C$_{12}$H$_{6}$Cl$_{4}$ (C2/c) by r2SCAN+rVV10 => ΔE(VB1–VB2) 0.00 eV
Na3Sr3Sb2As (P-62m) by r2SCAN+rVV10 => ΔE(VB1–VB2) 0.17 eV
CsSmTe$_{3}$Zn (Cmcm) by r2SCAN+rVV10 => ΔE(VB1–VB2) 0.10 eV
MnRuSnTa (F-43m) by r2SCAN meta-GGA => ΔE(VB1–VB2) 0.00 eV